formula	space group	functional	density of states N(E) averaged over approximately EF ± 0.2 eV [states/eV per atom]
CaYLi2Pb2	P-3m1	PBEsol	0.454